Simulation summary

formula & space group & functional & result \\
\hline
C₇H₆CuN₄ & Cmcm, orthorhombic & r²SCAN+rVV10 & nearest neighbours (C–H) 1.08 Å; nearest neighbours (C–N) 1.34 Å; nearest neighbours (C–C) 1.39 Å; nearest neighbours (Cu–N) 1.96 Å \\
Al₃Pt₄La₂ & Cmce, orthorhombic & DFT (r2SCAN) & nearest neighbours (Pt–Al) 2.58 Å; nearest neighbours (La–Pt) 3.01 Å \\
PaMg₂K₃S₆ & C2/m, monoclinic & DFT (r2SCAN) & nearest neighbours (Pa–S) 2.66 Å; nearest neighbours (Mg–S) 2.67 Å; nearest neighbours (K–S) 3.15 Å \\
Sc2Rh5In & Pbam & DFT (r2SCAN) & nearest neighbours (Sc–Rh) 2.67 Å; nearest neighbours (Rh–In) 2.70 Å; nearest neighbours (Rh–Rh) 2.70 Å \\
IrScGe₂ & Immm, orthorhombic & DFT (r2SCAN) & nearest neighbours (Ge–Ge) 2.41 Å; nearest neighbours (Ir–Ge) 2.42 Å; nearest neighbours (Sc–Ge) 2.83 Å; nearest neighbours (Sc–Ir) 3.07 Å \\
ZnCu₃Y₂ & Cm, monoclinic & DFT (r2SCAN) & nearest neighbours (Cu–Cu) 2.49 Å; nearest neighbours (Cu–Zn) 2.49 Å; nearest neighbours (Y–Cu) 2.87 Å \\
HoPt3 & Pm-3m & DFT (r2SCAN) & nearest neighbours (Ho–Pt) 2.88 Å \\
Mn4Al11 & P-1 & DFT (r2SCAN) & nearest neighbours (Mn–Al) 2.42 Å \\
Sr2MnPdO6 & R-3 & r²SCAN+U & nearest neighbours (Mn–O) 1.92 Å; nearest neighbours (Pd–O) 2.01 Å; nearest neighbours (Sr–O) 2.46 Å \\
W₅Zn₄CuBa₁₀O₃₀ & P1̄, triclinic & r²SCAN+U & nearest neighbours (W–O) 1.89 Å; nearest neighbours (Cu–O) 2.02 Å; nearest neighbours (Zn–O) 2.08 Å; nearest neighbours (Ba–O) 2.82 Å \\
InSmBa₃S₆ & R3̄c, rhombohedral & r²SCAN+rVV10 & nearest neighbours (In–S) 2.64 Å; nearest neighbours (Sm–S) 2.81 Å; nearest neighbours (Ba–S) 3.16 Å \\
NaCeIn2Br6 & R3 & r²SCAN+U & nearest neighbours (Ce–Br) 2.90 Å; nearest neighbours (Na–Br) 2.93 Å; nearest neighbours (In–Br) 3.28 Å \\
C14 Laves phase Tc₂Zr & - & DFT (r2SCAN) & nearest neighbours (Tc–Tc) 2.52 Å; nearest neighbours (Zr–Tc) 3.05 Å \\
Mn5Ge & Cmmm & DFT (r2SCAN) & nearest neighbours (Mn–Ge) 2.67 Å; nearest neighbours (Mn–Mn) 2.67 Å \\
Sn₃O₂F₂ & Pnma, orthorhombic & r²SCAN+rVV10 & nearest neighbours (Sn–F) 2.05 Å; nearest neighbours (Sn–O) 2.18 Å \\
AcRbSe₂ & R3̄m, rhombohedral & r²SCAN+rVV10 & nearest neighbours (Ac–Se) 3.13 Å; nearest neighbours (Rb–Se) 3.49 Å \\